{"formula": "Ga5CoU", "sg": "P4/mmm", "case": "+1.5% biaxial (001) strain at constant perpendicular cell length", "xc": "GGA-PBEsol", "theoretical band gap [eV]": 0.0, "observed": "unstrained Ga5CoU (P4/mmm): band gap 0 eV (a metal, no gap)"}